{"formula": "Ca2AuZn6", "sg": "P-3m1", "xc": "r2SCAN", "plasma frequency [eV]": 5.24, "rms Fermi velocity [×10⁵ m/s]": 6.29, "resistivity times mean free path [×10⁻¹⁶ Ω m²]": 12.7, "lowest plasma frequency [eV]": 4.84, "highest plasma frequency [eV]": 5.42, "resistivity times mean free path along best axis [×10⁻¹⁶ Ω m²]": 12.0}
{"formula": "MgAu2", "sg": "Cmcm", "xc": "r2SCAN", "plasma frequency [eV]": 6.94, "rms Fermi velocity [×10⁵ m/s]": 11.3, "resistivity times mean free path [×10⁻¹⁶ Ω m²]": 12.0, "lowest plasma frequency [eV]": 6.53, "highest plasma frequency [eV]": 7.34, "resistivity times mean free path along best axis [×10⁻¹⁶ Ω m²]": 11.1}
{"formula": "tetragonal AgPtRh", "sg": "No. 129", "xc": "r2SCAN", "plasma frequency [eV]": 5.96, "rms Fermi velocity [×10⁵ m/s]": 5.31, "resistivity times mean free path [×10⁻¹⁶ Ω m²]": 8.28, "lowest plasma frequency [eV]": 4.67, "highest plasma frequency [eV]": 6.51, "resistivity times mean free path along best axis [×10⁻¹⁶ Ω m²]": 6.72}
{"formula": "triclinic gallium (Ga)", "sg": "No. 2", "xc": "r2SCAN", "plasma frequency [eV]": 10.70, "rms Fermi velocity [×10⁵ m/s]": 15.4, "resistivity times mean free path [×10⁻¹⁶ Ω m²]": 6.94, "lowest plasma frequency [eV]": 10.02, "highest plasma frequency [eV]": 11.89, "resistivity times mean free path along best axis [×10⁻¹⁶ Ω m²]": 5.88}